Simulation summary

tetragonal Zr2SnSiTe2 [P-4m2, No. 115] was studied in DFT (r2SCAN), where its E_hull equals 55 meV atom⁻¹, its E_coh equals 4.78 eV per atom, its density of states at the Fermi level equals 0.15 per eV per atom, its Sommerfeld constant without mass enhancement equals 2.16 mJ/(mol K²), its volumetric mass density equals 7.10 g/cm³ and its formation energy per atom including spin-orbit coupling equals -0.800 eV per atom.
tetragonal Sr2Pt7GaP3 [I-4m2, No. 119] was studied in DFT (r2SCAN), where its E_hull equals 23 meV atom⁻¹, its E_coh equals 5.22 eV per atom, its density of states at the Fermi level equals 0.34 per eV per atom, its Sommerfeld constant without mass enhancement equals 10.3 mJ/(mol K²), its volumetric mass density equals 12.48 g/cm³ and its formation energy per atom including spin-orbit coupling equals -0.855 eV per atom.
Within DFT (r2SCAN), monoclinic Y4FeIn [C2/c, No. 15] is found to have an E_hull of 95 meV atom⁻¹, an E_coh of 4.09 eV per atom, a density of states at the Fermi level of 0.74 per eV per atom, a Sommerfeld constant without mass enhancement of 10.44 mJ/(mol K²) and a volumetric mass density of 5.24 g/cm³.
monoclinic Hg2InSe [C2/m, No. 12] was studied in r2SCAN+rVV10, where its E_hull equals 67 meV atom⁻¹, its E_coh equals 1.97 eV per atom, its density of states at the Fermi level equals 0.012 per eV per atom, its Sommerfeld constant without mass enhancement equals 0.12 mJ/(mol K²), its volumetric mass density equals 8.68 g/cm³ and its formation energy per atom including spin-orbit coupling equals -0.244 eV per atom.